Computed values

Task: estimate the PET-MAD-S 1.6 (machine-learned potential) result for CaInN [P4/nmm].
Answer: conventional cell volume (Z = 2) 110.4 Å³